Calculated properties

HSE06 hybrid DFT gives AuAlTe<sub>2</sub> [P-1, #2] a calculated E<sub>g</sub> (direct) of 1.72 eV, a calculated band gap with SOC of 1.53 eV and a calculated smallest direct gap including spin–orbit coupling (SOC) of 1.54 eV. r2SCAN shifted to the HSE06 gap gives TlAgZrSeS<sub>2</sub> [P2<sub>1</sub>/m, #11] a RI (long-wavelength limit) of 2.88, a high-frequency dielectric constant ε<sub>∞</sub> of 8.32, a refractive index at a wavelength of 589 nm of 3.36, a long-wavelength birefringence of 0.308, a Δn at 589 nm of 0.536 and a direct absorption edge (α = 1 μm⁻¹) of 1.93 eV. HSE06 hybrid DFT gives a neutral S vacancy (next to 6 Pb) in MgPb3S2Se2 [Pmm2] (32-atom cell, from the pure elements) (remark: doubtful: it includes the strain energy of another functional's geometry) a defect formation energy of 2.04 eV. r2SCAN+rVV10 predicts that AgPbBiCl6 [P-31c] has an electric field gradient (EFG) V<sub>zz</sub> at silver nuclei of -0.07 ×10²¹ V/m², a η<sub>Q</sub>(Ag) of 0.00, an electric field gradient (EFG) V<sub>zz</sub> at lead nuclei of 2.19 ×10²¹ V/m², a η<sub>Q</sub>(Pb) of 0.00, an electric field gradient (EFG) V<sub>zz</sub> at bismuth nuclei of 2.12 ×10²¹ V/m² and a η<sub>Q</sub>(Bi) of 0.00. HSE06 hybrid DFT predicts that a substitutional Sb atom neighboring a substitutional Au atom (SbSi–AuSi) in silicon has a trap level E<sub>t</sub> − E<sub>v</sub> (+/0) of 0.31 eV, a trap depth E<sub>c</sub> − E<sub>t</sub> (+/0) of 0.84 eV, a trap level E<sub>t</sub> − E<sub>v</sub> (0/−) of 0.77 eV and a trap depth E<sub>c</sub> − E<sub>t</sub> (0/−) of 0.38 eV. r2SCAN meta-GGA gives WMo<sub>9</sub> [P4/mmm, #123] an atomic volume of 15.7 Å3/atom. r2SCAN meta-GGA predicts that silver plumbite [C2/c, #15] has a root mean square displacement (RMSD) of Ag along the crystallographic a axis at 298 K of 0.125 angstrom, a u<sub>rms</sub>(Ag) along b at 298 K of 0.151 angstrom, a √⟨u_c²⟩ of Ag at 298 K of 0.128 angstrom, a root mean square displacement (RMSD) of Pb along the crystallographic a axis at 298 K of 0.116 angstrom, a u<sub>rms</sub>(Pb) along b at 298 K of 0.116 angstrom and a √⟨u_c²⟩ of Pb at 298 K of 0.119 angstrom. r2SCAN+DMFT at 600 K with a fixed double counting gives MgFe2ZnGe2 [P4/nmm] (double counting: fixed, bands: r2scan, kelvin: 600) a magnetic-ion share of the DMFT DOS at the gap edge where that share is smaller (0 if gapless or if a wide band sets the gap) of 0.00 %. r2SCAN meta-GGA predicts that barium tantalum oxynitride [P4mm, #99] has a ratio of bulk modulus to shear modulus of 1.49, a v<sub>l</sub> of 5.36 km s⁻¹, a transverse speed of sound of 3.19 km s⁻¹, an average sound velocity of 3.54 km s⁻¹, a Debye temperature of 434 K and a minimum lattice thermal conductivity of 1.1 W m⁻¹ K⁻¹. r2SCAN meta-GGA predicts that Zn<sub>3</sub>Ga<sub>2</sub>Cr<sub>12</sub>Se<sub>24</sub> [I-4m2, #119] has a magnetization M of 0.88 μ_B/atom. r2SCAN+rVV10 with HSE06 band edges predicts that R-3 ZnPdF6(01-12) on Pm-3m SrMnO3(111) has a valence band offset (film relative to the substrate) of -2.14 eV and a conduction band offset (film relative to the substrate) of -0.19 eV. r2SCAN meta-GGA predicts that CaAg<sub>9</sub>Sn<sub>2</sub> [R-3m, #166] has a density of states at the Fermi level of 0.34 per eV per atom.